DFT results

With r2SCAN+U, scaled to measurement, we obtain for rock-salt magnesium sulfide (Fm-3m, cubic) an E_em(Mn²⁺) from r²SCAN+U of 1.83 eV.